DFT results

orthorhombic Ag2ZnSnTe2S2 (space group Fmm2) by HSE06 hybrid DFT => calculated band gap 0.19 eV
rhombohedral Cs3Ho3US8 (space group R-3m) by HSE06 hybrid DFT (remark: 4f levels left out) => calculated band gap 2.62 eV